First-principles data

r²SCAN run on K₂NiOsO₆ in Fm-3m finished: formation energy from the elements = -1.39 eV/atom
GGA-PBE run on Na₂Cd₂O₃ in I4₁md finished: magnetic moment per atom = 0.00 μB/atom
GGA-PBEsol run on NaIn in Fd-3m (remark: doubtful) finished: electrical resistivity at 300 K = 25.6 uOhm cm
r²SCAN run on KAuS in Cmcm finished: magnetic moment per atom = 0.00 μB/atom
r²SCAN run on α-Ti in P63/mmc, at 9 GPa finished: lowest ω_opt(Γ) (< 0 if imaginary) = 146.7 cm-1
r2SCAN+rVV10 run on LiMnSb in F-43m finished: formation energy from the elements = -0.43 eV/atom
r²SCAN run on Pd₂TeO₆ in P312 finished: max. atomic moment = 1.24 Bohr magnetons, magnetization = 0.00 T, FM stabilisation energy against the most favourable competing order = -50.8 meV per magnetic atom
r2SCAN+rVV10 run on Cs₂CuHCl₆ in C2/m finished: V/N = 26.9 A^3/atom
HSE run on BiOsSe in P2₁/c finished: calculated minimum direct band gap = 1.48 eV
r²SCAN run on Ba₃NbN₃ in P6₃/m finished: formation energy from the elements = -0.93 eV/atom
PBE+D3(BJ) run on indium(II) telluride, 2D slab, two layers, parallel, Te over Te finished: interlayer binding energy Eb of the two sheets = 0.176 J/m²
G0W0 with the Bethe-Salpeter equation (from r2SCAN) run on NaGeCl₃ in Pnma finished: calculated optical band gap (G0W0-BSE) = 5.18 eV, lowest direct excitonic transition energy from G₀W₀ and the Bethe–Salpeter equation = 5.24 eV, calculated electron–hole binding energy counted in the optical gap E_opt = 0.90 eV